Calculated properties

- Li2Si3O7 in Aem2: r²SCAN+rVV10 total magnetic moment per atom 0.00 μB per atom
- Tl2Mg3Te4 in P42/nnm: r²SCAN+rVV10 total magnetic moment per atom 0.00 μB per atom
- Ba4Mo9S22 in P-1: r²SCAN total magnetic moment per atom 0.00 μB per atom
- Ag4BrCl3 in Pm-3m: HSE06 total magnetic moment per atom 0.00 μB per atom